V2Fe3Pt4 in C2/m; r²SCAN; avg. Bader vol. (V): 9.7 Å^3; avg. Bader vol. (Fe): 10.9 Å^3; avg. Bader vol. (Pt): 18.3 Å^3
Ca4Si2O7F2 in P21/c, Cl on O's site, site 4e at 0.3 0.54 0.84, in the growth that favours it most; r²SCAN with HSE06 band edges; formation energy at the VBM for charge state +1: -2.32 eV; formation energy at the VBM for charge state 0: 3.09 eV; formation energy at the VBM for charge state -1: 7.96 eV